First-principles data

- Ag4AsSe4I (space group I-4), temperature: 600: self-consistent phonons (a learned potential corrected by r²SCAN, on DFT's structure as the potential relaxed it when warm) onset temperature of phonon stability (SCPH, ML potential corrected to r²SCAN) 0.0 K, σ^A (600 K, SCPH, r2SCAN-corrected MLIP, no zero-point motion) 0.50